Within r2SCAN meta-GGA, Ta7Si (#139) is found to have an average volume per atom of 17.5 Å3/atom.